With r²SCAN, we obtain for Sc2TcIn [Fm-3m] a conventional cell volume of 307.5 Å³ and a number of atoms in the cell of 16.

With GGA-PBEsol, we obtain for Rb2Cd2F4BrCl [I4mm, no. 107] a conventional cell volume of 466.8 Å³ and a number of formula units Z of 2.